PBE predicts that rhombohedral TlScTe2 (thallium scandium telluride) (space group R-3m) has a unit cell volume (hexagonal axes) of 386.0 Å³ and a number of atoms in the cell of 12.

revPBE predicts that tetragonal vanadyl molybdate (space group I4mm) has a unit cell volume of 237.1 Å³ and a number of atoms in the cell of 14.